DFT results

[r2SCAN meta-GGA] monoclinic Ca4PtAg3 (Pm): average QTAIM atomic volume of Ca = 15.5 Å^3, average QTAIM atomic volume of Pt = 38.2 Å^3, average QTAIM atomic volume of Ag = 34.7 Å^3
[r2SCAN meta-GGA] Fe2CoGa (F-43m): average QTAIM atomic volume of Fe = 11.4 Å^3, average QTAIM atomic volume of Co = 12.0 Å^3, average QTAIM atomic volume of Ga = 12.2 Å^3
[r2SCAN meta-GGA] orthorhombic Ra2Al2O5 (Ima2): average QTAIM atomic volume of Ra = 24.6 Å^3, average QTAIM atomic volume of Al = 3.9 Å^3, average QTAIM atomic volume of O = 14.9 Å^3
[r²SCAN+rVV10] LaPuBr5 (P21/m): average QTAIM atomic volume of La = 22.3 Å^3, average QTAIM atomic volume of Pu = 23.3 Å^3, average QTAIM atomic volume of Br = 34.7 Å^3